Computed values

At the r2SCAN+rVV10 level, HgC3NH4Cl2 (P-1) shows an energy separation between the two highest valence bands of 0.34 eV. According to r2SCAN+rVV10, C19H18N2 (P-1) has an energy separation between the two highest valence bands of 0.03 eV. According to r2SCAN, Na2YMoO4(PO4) (Ibca) has an energy separation between the two highest valence bands of 0.00 eV. At the r2SCAN level, alpha-Na2O3Pt shows an energy separation between the two highest valence bands of 0.00 eV. At the r2SCAN level, AuOSSb (P21) shows an energy separation between the two highest valence bands of 0.22 eV. According to r2SCAN, KPrCr2O8 (potassium praseodymium chromium oxide) (P-3m1) has an energy separation between the two highest valence bands of 0.02 eV. According to r2SCAN, H3Li4N3Zn (Imm2) has an energy separation between the two highest valence bands of 0.24 eV. At the r2SCAN+rVV10 level, Ba2ZnP2 (barium zinc phosphide) (Ibam) shows an energy separation between the two highest valence bands of 0.02 eV. At the r2SCAN level, LaAuO2 (lanthanum gold oxide) (P63/mmc) shows an energy separation between the two highest valence bands of 0.00 eV. According to r2SCAN+rVV10, Rb2Hg3Te4 (rubidium mercury telluride) (Pbcn) has an energy separation between the two highest valence bands of 0.00 eV. According to r2SCAN+rVV10, CsC6HO4Cl2·2H2O (P21/c) has an energy separation between the two highest valence bands of 0.00 eV. According to r2SCAN+rVV10, Cs5AlH8 (cesium aluminum hydride) (I-4) has an energy separation between the two highest valence bands of 0.00 eV.